r²SCAN predicts that hexagonal Ti3N [P6322, No. 182] has a bulk modulus of 169 GPa.